Simulation summary

Task: estimate the rMS-RPBEl result for ZrNb5C6 [P4/mmm].
Answer: calculated energy band gap 0.00 eV

Task: estimate the r2SCAN result for ErAuAl [Pnma].
Answer: volume-normalised absorption cross-section of a small spherical particle in water over 400–700 nm 21 μm²/μm³ and volume-normalised absorption cross-section of a small spherical particle in water over 700–1350 nm 5.7 μm²/μm³

Task: estimate the r2SCAN with HSE06 band edges result for HfSi2 on AlP(001) (remark: this method failed a lab check: a barrier's change between two contacts on one III–V crystal; this method failed a lab check: a barrier's change between two nitrides or other such compounds on Si or Ge).
Answer: barrier height Φ_Bn 0.585 eV and barrier height Φ_Bp 1.67 eV

Task: estimate the r2SCAN + spin-orbit coupling result for PbZrO4 [I4_1md].
Answer: conductivity-to-relaxation-time ratio (undoped, a direction, 900 K) 0.0016 ×10¹⁸ per Ω m s and c-axis electrical conductivity per relaxation time σ/τ of the undoped material at 900 K 0.0019 ×10¹⁸ per Ω m s

Q: What does r2SCAN and r2SCAN+rVV10 give for ordered Hg0.25Zn0.75Te [Pmn2_1]?
A: The n (E ∥ a) is 2.925, the refractive index for light polarized along the b axis is 2.902 and the index of refraction for c-polarized light is 2.944.

Q: What does r2SCAN give for NbCuSi2 [P4/nmm]?
A: The closest Cu–Si contact distance is 2.40 Å, the minimum Si–Si interatomic distance is 2.53 Å and the closest Nb–Si contact distance is 2.65 Å.

Task: estimate the r2SCAN result for Y2MnCoGe2C [Cm].
Answer: maximum local spin magnetic moment μ_spin within a sphere 2.47 μ_B

Q: What does r2SCAN+rVV10 shifted to the HSE06 gap give for ZnAl2Br8 [C2/m]?
A: The long-wavelength limit of the optical refractive index n_∞ is 1.84, the electronic contribution to the dielectric constant is 3.38, the real part of the complex refractive index at 589 nm is 1.88, the optical birefringence (λ → ∞) is 0.056, the Δn at 589 nm is 0.061 and the V_d is 32.

Task: estimate the r2SCAN result for Na2PdO2 [Immm].
Answer: calculated energy band gap 1.58 eV

Q: What does r2SCAN give for the (11-22) surface of MgTa2N3 [P63/mcm]?
A: The surface formation energy is 2.47 J/m2.

Q: What does DD-RSH-CAM with spin-orbit coupling give for thortveitite-type calcium pyroarsenate [C2/m]?
A: The calculated energy band gap is 8.20 eV.

Task: estimate the LAK result for TaW2Ru [F-43m].
Answer: cell volume per atom 16.3 Å³ per atom

Task: estimate the r2SCAN result for Y2Au2In [P4/mbm].
Answer: plasma frequency 4.0 eV, rms Fermi velocity 0.45 ×10⁶ m/s, D(E_F) including both spins 0.70 per eV per atom, dimensionless electron–phonon coupling (EPC) strength λ 0.59, transport electron-phonon coupling constant 0.72 and median phonon energy weighted by α_tr²F(ω)/ω 8.3 meV

Task: estimate the r2SCAN result for Mg3Ir3Si8 [F-43m].
Answer: unscreened intraband plasma energy 2.16 eV, solar absorptance at zero transmittance 53 %, T_lum (film thickness 10 nm) 32 % and ⟨ε_2^inter⟩ (800–2500 nm) 17

Q: What does r2SCAN give for a (001)-oriented surface of KNaSbOF5 [P42_12]?
A: The surface formation energy is 0.13 J/m2.

Task: estimate the r2SCAN result for a (10-1)-oriented surface of ordered CaZr0.5Ti0.5N2 [P2/m] (outermost layer N, subsurface CaZr, from the bulk band edges).
Answer: conduction band minimum below the vacuum level 2.56 eV